First-principles data

[HSE06] Ge, O_i (remark: shallow levels aren't counted): stable charge state for all Fermi levels in the gap = 0 e